Simulation summary

* BaMgZnGa2 in I-4m2, (100) surface, 6.8 Å film: PET-MAD-S 1.6 (machine-learned potential) surface energy 0.9 J/m2